With PBEsol+DMFT, we obtain for GeCu2O4 (C2/c) (-0.5% biaxial strain in the (110) plane) a maximum long-time d-shell magnetic moment in the paramagnetic phase of 0.858 μ_B and a maximum equal-time d-shell moment of 0.940 μ_B.
Calculations on La2AlNiO6 (C2/m) with PBEsol+DMFT yield a maximum long-time d-shell magnetic moment in the paramagnetic phase of 0.964 μ_B and a maximum equal-time d-shell moment of 1.326 μ_B.
With PBEsol+DMFT, we obtain for PdCo2Pt5Ni2 (P2/m) (uniaxially strained by +2% along [100]) a maximum long-time d-shell magnetic moment in the paramagnetic phase of 1.474 μ_B, a maximum equal-time d-shell moment of 1.880 μ_B and an effective mass enhancement of 2.514.
Calculations on Ru2IrCo (P-6m2) with PBEsol+DMFT yield a maximum long-time d-shell magnetic moment in the paramagnetic phase of 0.503 μ_B and a maximum equal-time d-shell moment of 1.581 μ_B.
With PBEsol+DMFT, we obtain for CoSi (Pnma) a maximum long-time d-shell magnetic moment in the paramagnetic phase of 0.182 μ_B, a maximum equal-time d-shell moment of 1.337 μ_B and an effective mass enhancement of 1.428.
Calculations on a neutral O monovacancy in lambda-MnO2 (24-site supercell) with PBEsol+DMFT (remark: not the ground state) yield a maximum long-time d-shell magnetic moment in the paramagnetic phase of 3.396 μ_B and a maximum equal-time d-shell moment of 3.570 μ_B.
With PBEsol+DMFT, we obtain for CoCrN2 (P6_3mc) a maximum long-time d-shell magnetic moment in the paramagnetic phase of 0.755 μ_B, a maximum equal-time d-shell moment of 1.814 μ_B and an effective mass enhancement of 2.002.
Calculations on Ta2FeIr2CoAl2 (P-4m2) with PBEsol+DMFT yield a maximum long-time d-shell magnetic moment in the paramagnetic phase of 1.285 μ_B and a maximum equal-time d-shell moment of 1.964 μ_B.
With PBEsol+DMFT, we obtain for Cu3Ni3Sn2 (P-6m2) (1 + 1 superlattice) a maximum long-time d-shell magnetic moment in the paramagnetic phase of 0.082 μ_B, a maximum equal-time d-shell moment of 0.962 μ_B and an effective mass enhancement of 1.323.
Calculations on TaNbS (P4mm) (superlattice period 1 + 1) with PBEsol+DMFT yield a maximum long-time d-shell magnetic moment in the paramagnetic phase of 0.112 μ_B, a maximum equal-time d-shell moment of 1.697 μ_B and an effective mass enhancement of 1.059.
With PBEsol+DMFT, we obtain for Au2NiIn (I-4m2) a maximum long-time d-shell magnetic moment in the paramagnetic phase of 0.152 μ_B, a maximum equal-time d-shell moment of 0.978 μ_B and an effective mass enhancement of 1.550.
With PBEsol+DMFT, we obtain for CoAl2 (Fddd) (on the lattice of CoCd2) a maximum long-time d-shell magnetic moment in the paramagnetic phase of 0.459 μ_B, a maximum equal-time d-shell moment of 1.463 μ_B and an effective mass enhancement of 1.804.
Calculations on a neutral Ru monovacancy in CrRuFeGe (R3m) (32-site supercell) with PBEsol+DMFT yield a maximum long-time d-shell magnetic moment in the paramagnetic phase of 2.207 μ_B and a maximum equal-time d-shell moment of 2.793 μ_B.
With PBEsol+DMFT, we obtain for TiSi3C4 (R3m) a maximum long-time d-shell magnetic moment in the paramagnetic phase of 0.056 μ_B and a maximum equal-time d-shell moment of 1.466 μ_B.
With PBEsol+DMFT, we obtain for WTiMo2Se7S (P1) (two dopants in close proximity) a maximum long-time d-shell magnetic moment in the paramagnetic phase of 0.223 μ_B and a maximum equal-time d-shell moment of 1.768 μ_B.
Calculations on SrNi3O4 (Cmmm) (at the lattice parameters of SrCu3O4) with PBEsol+DMFT yield a maximum long-time d-shell magnetic moment in the paramagnetic phase of 1.868 μ_B and a maximum equal-time d-shell moment of 1.919 μ_B.
With PBEsol+DMFT, we obtain for V5Te4 (I4/m) (at 1.5 GPa) a maximum long-time d-shell magnetic moment in the paramagnetic phase of 1.901 μ_B and a maximum equal-time d-shell moment of 2.580 μ_B.
Calculations on YCuO3 (R-3c) with PBEsol+DMFT yield a maximum long-time d-shell magnetic moment in the paramagnetic phase of 0.127 μ_B, a maximum equal-time d-shell moment of 0.950 μ_B and an effective mass enhancement of 1.338.
With PBEsol+DMFT, we obtain for Sc-site Fe (site 3 of 3) in B-type Sc2O3 (C2/m) (1/12 substitution) a maximum long-time d-shell magnetic moment in the paramagnetic phase of 4.693 μ_B and a maximum equal-time d-shell moment of 4.722 μ_B.
Calculations on Zr6CrAs2 (P-62m) (at p = 15 GPa) with PBEsol+DMFT yield a maximum long-time d-shell magnetic moment in the paramagnetic phase of 0.233 μ_B, a maximum equal-time d-shell moment of 1.961 μ_B and an effective mass enhancement of 1.048.
Calculations on CuMoO4 (P2/c) with PBEsol+DMFT yield a maximum long-time d-shell magnetic moment in the paramagnetic phase of 0.900 μ_B and a maximum equal-time d-shell moment of 0.976 μ_B.
Calculations on β-Mo2N with PBEsol+DMFT yield a maximum long-time d-shell magnetic moment in the paramagnetic phase of 0.116 μ_B, a maximum equal-time d-shell moment of 1.733 μ_B and an effective mass enhancement of 1.143.
Calculations on YTi2N3 (P-3m1) with PBEsol+DMFT yield a maximum long-time d-shell magnetic moment in the paramagnetic phase of 0.071 μ_B, a maximum equal-time d-shell moment of 1.395 μ_B and an effective mass enhancement of 1.160.
Calculations on CrIr2Rh (Ama2) with PBEsol+DMFT yield a maximum long-time d-shell magnetic moment in the paramagnetic phase of 0.650 μ_B, a maximum equal-time d-shell moment of 2.196 μ_B and an effective mass enhancement of 1.344.